Calculated properties

r2SCAN+rVV10 predicts that P63/mmc Ti(0001) on F-43m BAs(111)B has a shortest distance across of 2.14 Å and an interface dipole of 0.113 eV.

r2SCAN+rVV10 predicts that Pm-3n V3Sn(111) on F-43m BeS(111)A, fit 4 has a shortest distance across of 2.24 Å and an interface dipole of -1.21 eV.

r2SCAN+rVV10 predicts that AlInAs$_{2}$(001) (P$\bar{4}$m2) [zincblende (100)] on a MgGeP$_{2}$(001) (I$\bar{4}$2d) substrate has a shortest distance across of 2.38 Å.

r2SCAN+rVV10 gives P-4m2 InGaP2(001) [zincblende (100)] on I4/mmm Ba4As2O(001) a shortest distance across of 2.59 Å.

r2SCAN+rVV10 gives CaTiO$_{3}$(010) (Pnma) on a WO$_{3}$(001) (P4/nmm) substrate a shortest distance across of 2.51 Å.

r2SCAN+rVV10 predicts that Mg(0001) (P6$_{3}$/mmc) on a CaSnO$_{3}$(001) (Pnma) substrate, coincidence cell 3 has a shortest distance across of 1.90 Å and an interface dipole of 0.681 eV.

r2SCAN+rVV10 predicts that Mo$_{3}$Si(100) (Pm$\bar{3}$n) on an AlN(10$\bar{1}$0) (P6$_{3}$mc) substrate has a shortest distance across of 2.03 Å and an interface dipole of 0.341 eV.

r2SCAN+rVV10 gives P63/mmc La(0001) on R-3 SbI3(0001) a shortest distance across of 3.11 Å and an interface dipole of -0.921 eV.

r2SCAN+rVV10 gives YPt$_{3}$(110) (Pm$\bar{3}$m) on an AlGaAs$_{2}$(100) (P$\bar{4}$m2) [zincblende (110)] substrate a shortest distance across of 2.35 Å and an interface dipole of 0.43 eV.

r2SCAN+rVV10 predicts that Cu$_{3}$Au(100) (Pm$\bar{3}$m) on a Nb$_{2}$Se$_{9}$(001) (P$\bar{1}$) substrate has a shortest distance across of 2.35 Å and an interface dipole of -0.65 eV.